DFT-r2SCAN gives TmAuAl (Pnma) a shortest Au–Al bond length of 2.59 angstrom and a shortest Tm–Au bond length of 2.98 angstrom.

DFT-r2SCAN predicts that BaMg8Al4 (I4/mmm) has a dNN(Al–Al) of 2.87 angstrom, a shortest Mg–Al bond length of 2.91 angstrom, a dNN(Mg–Mg) of 2.96 angstrom and a shortest Ba–Mg bond length of 3.56 angstrom.

DFT-r2SCAN predicts that Li3GaAs2 (Ibam) has a shortest Ga–As bond length of 2.51 angstrom and a shortest Li–As bond length of 2.60 angstrom.

DFT-r2SCAN gives Ag2Au3 (I4/mmm) a dNN(Ag–Ag) of 2.89 angstrom and a dNN(Au–Au) of 2.89 angstrom.

r2SCAN+rVV10 predicts that lead selenide (PbSe) (Pm-3m) has a shortest Pb–Se bond length of 3.24 angstrom.

DFT-r2SCAN gives Y8Pd2Ag (C2/m) a shortest Y–Pd bond length of 2.77 angstrom and a shortest Y–Ag bond length of 3.12 angstrom.

DFT-r2SCAN predicts that Cs3K2IrO6 (C2/m) has a shortest Ir–O bond length of 1.92 angstrom, a shortest K–O bond length of 2.74 angstrom and a shortest Cs–O bond length of 2.84 angstrom.

r2SCAN+rVV10 predicts that RbTlHfS3 (P21/m) has a shortest Hf–S bond length of 2.45 angstrom, a shortest Tl–S bond length of 2.93 angstrom and a shortest Rb–S bond length of 3.27 angstrom.

r2SCAN+rVV10 predicts that YbICl2 (C2/m) has a shortest Yb–Cl bond length of 2.59 angstrom and a shortest Yb–I bond length of 3.04 angstrom.

r2SCAN+U gives CeAmV2O8 (I-4m2) a shortest V–O bond length of 1.71 angstrom, a shortest Am–O bond length of 2.41 angstrom and a shortest Ce–O bond length of 2.41 angstrom.

DFT-r2SCAN gives La2AuGe2 (C2/m) a dNN(Ge–Ge) of 2.49 angstrom, a shortest Au–Ge bond length of 2.60 angstrom and a shortest La–Ge bond length of 3.17 angstrom.

DFT-r2SCAN gives Ca5Sn4 (C2/m) a dNN(Sn–Sn) of 2.92 angstrom and a shortest Ca–Sn bond length of 3.15 angstrom.

DFT-r2SCAN predicts that NbV4Fe5 (P4/mmm) has a shortest V–Fe bond length of 2.49 angstrom and a shortest Nb–Fe bond length of 2.71 angstrom.

DFT-r2SCAN gives dibarium silicide (Ba2Si) (P-62m) a shortest Ba–Si bond length of 3.27 angstrom.

DFT-r2SCAN predicts that Mg3Bi (P63/mmc) has a dNN(Mg–Mg) of 3.13 angstrom and a shortest Mg–Bi bond length of 3.19 angstrom.

DFT-r2SCAN predicts that CaRh2PdB (P4/mmm) has a shortest Rh–B bond length of 2.09 angstrom, a shortest Pd–B bond length of 2.12 angstrom and a shortest Ca–Pd bond length of 2.95 angstrom.

r2SCAN+rVV10 gives RbLi2TeI (I4mm) a shortest Li–Te bond length of 2.70 angstrom, a shortest Li–I bond length of 2.89 angstrom and a shortest Rb–Te bond length of 3.77 angstrom.

DFT-r2SCAN predicts that Ni4Ag2Si7 (C2/m) has a shortest Ni–Si bond length of 2.26 angstrom and a shortest Ag–Si bond length of 2.57 angstrom.

DFT-r2SCAN gives Ca3Ga2Al9 (Immm) a shortest Ga–Al bond length of 2.62 angstrom, a dNN(Al–Al) of 2.63 angstrom, a shortest Ca–Ga bond length of 3.10 angstrom and a shortest Ca–Al bond length of 3.23 angstrom.

DFT-r2SCAN predicts that Zn9Ga2Al (P4/mmm) has a shortest Zn–Al bond length of 2.75 angstrom, a dNN(Zn–Zn) of 2.75 angstrom and a shortest Zn–Ga bond length of 2.77 angstrom.

DFT-r2SCAN predicts that Fe3Ni3Si2 (Pmmm) has a shortest Ni–Si bond length of 2.42 angstrom, a dNN(Fe–Fe) of 2.45 angstrom and a shortest Fe–Ni bond length of 2.46 angstrom.

r2SCAN+U predicts that InUBr6 (R-3) has a shortest U–Br bond length of 2.70 angstrom and a shortest In–Br bond length of 3.23 angstrom.

DFT-r2SCAN predicts that Ba2Pt6GaAl (R-3m) has a shortest Pt–Ga bond length of 2.48 angstrom, a shortest Pt–Al bond length of 2.54 angstrom and a shortest Ba–Pt bond length of 3.22 angstrom.

DFT-r2SCAN gives Pt2PdIn (P4/mmm) a shortest Pd–In bond length of 2.82 angstrom and a dNN(Pt–Pt) of 2.82 angstrom.

DFT-r2SCAN predicts that Ca2ThNpN4 (P2/m) has a shortest Np–N bond length of 2.40 angstrom, a shortest Th–N bond length of 2.46 angstrom and a shortest Ca–N bond length of 2.58 angstrom.

r2SCAN+rVV10 gives monoclinic potassium hexabromostannate a shortest Sn–Br bond length of 2.62 angstrom and a shortest K–Br bond length of 3.30 angstrom.

DFT-r2SCAN predicts that Y2Co12B7 (P-6) has a shortest Co–B bond length of 1.97 angstrom and a shortest Y–B bond length of 2.68 angstrom.

DFT-r2SCAN gives Sc8CuAg2 (C2/m) a shortest Sc–Cu bond length of 2.69 angstrom and a shortest Sc–Ag bond length of 2.70 angstrom.

DFT-r2SCAN gives Sc6SeS3 (P21/m) a shortest Sc–S bond length of 2.49 angstrom and a shortest Sc–Se bond length of 2.73 angstrom.

r2SCAN+rVV10 predicts that Y5Bi4As (I4/mmm) has a shortest Y–As bond length of 2.89 angstrom and a shortest Y–Bi bond length of 3.08 angstrom.

DFT-r2SCAN predicts that GdHPo (P-6m2) has a shortest Gd–H bond length of 2.37 angstrom and a shortest Gd–Po bond length of 3.23 angstrom.

DFT-r2SCAN gives NiIr2Zn8 (Immm) a dNN(Zn–Zn) of 2.51 angstrom, a shortest Ni–Zn bond length of 2.52 angstrom and a shortest Ir–Zn bond length of 2.54 angstrom.